We ran LDA on Se4 Sn1 Sr3 in Pm3̄m, No. 221 and found that its calculated energy gap is 0.40 eV.

When Ag1 Au1 Cu2 Sn2 in I4mm, No. 107 (sheared by +3.6% between the [110] and [001] axes) is calculated with r²SCAN, the average nearest-neighbor distance is 2.696 angstrom and the shortest Ag–neighbor distance in the first coordination shell is 2.652 angstrom.

We ran r2SCAN+rVV10 on the (11-20) surface of CrRh3 in P-6m2 (6.6 Å film) (remark: doubtful) and found that its electron work function is 4.29 eV.

We ran r²SCAN on Ag4 Sb1 Te1 in P4/mmm, No. 123 and found that its Te 5s electron count per atom (filled states) is 1.8, its occupied Te 5s band center relative to the Fermi level is -11.68 eV, its Te 5p electron count per atom (filled states) is 4.8 and its occupied Te 5p band center relative to the Fermi level is -3.11 eV.

When AgGaGeS₄ (AGGS) in I4̄, No. 82 is calculated with r²SCAN (remark: signs depend on the cell's orientation), the NLO coefficient d14 is -19.5 pm/V and the NLO coefficient d31 is 8.30 pm/V.

We ran HSE06 on Ca1 P1 Rh1 in I4₁md, No. 109 and found that its calculated energy gap is 0.00 eV.

When the (110) surface plane of Au1 Bi1 Ca1 in F4̄3m, No. 216 (t_film = 4.8 Å) is calculated with LDA, the conduction band minimum below the vacuum level is 3.00 eV.

When Eu1 H1 Ni1 Sb1 in P3m1, No. 156 is calculated with r²SCAN, the net magnetization is 0.00 μB/atom.

We ran r²SCAN on Al1 Mn1 Rh2 in Fm3̄m, No. 225 and found that its V/N is 13.6 Å³/atom.

When Sc8Cu2In in C2/m is calculated with r²SCAN, the V/N is 21.5 Å³/atom.

When Al2 In1 Pd3 Y3 in Amm2, No. 38 is calculated with r²SCAN, the ΔHf is -0.90 eV per atom.

We ran r²SCAN on Ag2 Ba3 Zn4 in C2/m, No. 12 and found that its bulk modulus B0 is 33 GPa.

We ran r²SCAN on O 1s in spinel manganese ferrite in Fd3̄m, No. 227 (reference: IrO2, in space group 136) and found that its initial-state component of the XPS chemical shift is -1.41 eV.

When Al1 Be1 Nd3 S7 in P6₃, No. 173 is calculated with r²SCAN, the shear modulus is 37 GPa and the E is 92 GPa.

When Ag1 Bi5 Te8 in F4̄3m, No. 216 (temperature: 300 K) is calculated with r2SCAN+rVV10, the 100 × F_cubic/F_harmonic at classical thermal displacements is 25, the percentage share of four-phonon interactions in the scattering of heat-conducting phonons is 15 and the percentage of lattice thermal conductivity from wave-like tunnelling is 31.

We ran r²SCAN on Bi2 Cl1 In1 O4 in P4/mmm, No. 123 and found that its basal-plane hole effective mass is 0.92 m_e and its hole mass parallel to the c-axis is 1.3 m_e.

When C₁₆H₁₆Br₂O₄S₂ in C2/c, No. 15 is calculated with r2SCAN+rVV10, the hole effective mass at 19° from the a axis is 1.7 m_e, the valence-band hole effective mass at an angle of 19° to the reciprocal axis c* is 11 m_e and the effective mass of holes in the b direction is 13 m_e.

When melt-quenched amorphous As₂₄S₇₆ (at.%) is calculated with r2SCAN with HSE06's shift (remark: a learned potential made the glass), the refractive index at a wavelength of 1550 nm is 2.309.

When YCoZn4 in F-43m (at 5 GPa) is calculated with r²SCAN, the me* is 0.74 m_e.

When La1 Sn5 in Immm, No. 71 is calculated with r²SCAN, the Fermi-level DOS including spin-orbit effects is 0.48 per eV per atom.

When As1 Cd2 La2 O2 P1 in P4mm, No. 99 is calculated with r²SCAN, the formation energy relative to the convex hull is 5 meV/atom, the cohesive energy (E_coh) is 4.74 eV per atom and the crystal density is 6.53 g/cc.

We ran HSE06 on the sulfur–vacancy complex (SO–VHf) in monoclinic hafnia (remark: S_O–v_Hf can rearrange into a lower defect) and found that its charge-state transition level (4-/2-) referenced to the VBM is 3.44 eV and its charge-state transition level (4-/2-) under the CBM is 2.25 eV.

When R32 Ni3S2(10-11) on F-43m BN(100) is calculated with r2SCAN+rVV10 (remark: this method failed a lab check: work of separation), the ideal work of separation (W_sep) is 1.25 J/m².

We ran PBEsol on Ca1 Hf2 O7 Zr1 in C2, No. 5 (biaxial ε∥ = -1%, (001) plane) and found that its lowest Γ-point phonon frequency excluding acoustic modes (imaginary reported as negative) is 33.09 cm^-1.

We ran r²SCAN on Au1 Rh2 Si1 in P4/mmm, No. 123 and found that its principal component of the electric field gradient at the rhodium site is 0.51 ×10²¹ V/m², its η of the EFG at Rh is 0.00 and its η of the EFG at Si is 0.00.

We ran r²SCAN on Ag1 Au1 Ga4 In2 La2 in C2, No. 5 (biaxial ε∥ = +1.6%, (001) plane) and found that its lowest Γ-point phonon frequency excluding acoustic modes (imaginary reported as negative) is 43.29 cm^-1.

We ran r²SCAN on Ac2 K1 Np1 O8 in P2/m, No. 10 and found that its me* is 5.80 m_e.

We ran r²SCAN on Al1 In3 O6 in Ia3̄, No. 206 and found that its V/N is 11.9 Å³/atom.

When Re5Ga in Cmmm (-3% biaxial strain in the (100) plane) is calculated with MS-PBEl, the N(E) within ~0.2 eV of EF is 0.909 states/eV per atom.

When Zn2CdHgS3Se in Amm2 (+2.25% biaxial strain in the (100) plane, other dimensions held) is calculated with PBEsol (remark: without LO-TO splitting), the ω_max(Γ) is 279 cm^-1.

We ran r2SCAN+rVV10 on C₁₆H₈N₆ in P2₁/c, No. 14 and found that its electron DOS effective mass is 6.2 m_e, its conduction band effective density of states Nc at 300 K is 3.9e+20 per cm³, its spacing of the two lowest CBs is 0.00 eV, its valence-band density-of-states effective mass is 19 m_e, its NV (300 K) is 2.1e+21 per cm³ and its energy spacing of the two uppermost valence bands is 0.00 eV.

When Al2 Ga1 Sb3 in Cc, No. 9 is calculated with HSE06, the calculated energy gap is 1.55 eV.